Calculated properties

At the PET-OMat-S (machine-learned potential) level, Cd2MgSeTe2 (P3m1) shows a unit-cell volume of 199.1 Å³ and a number of atoms in the cell of 6.

According to r²SCAN, Mn2Ni2AuSn2 (P-4m2) has a unit-cell volume of 118.6 Å³ and a number of atoms in the cell of 7.